DFT results

## TlAsO₃ in P-31c, no. 163
r²SCAN+rVV10 results
unit cell volume: 311.0 Å³
number of formula units Z: 4